First-principles data

AuSn contact to BAs (110)
functional: r2SCAN with HSE06 band edges
remark: this method failed its lab check
ΦBn: 1.44 eV
ΦBp: 0.32 eV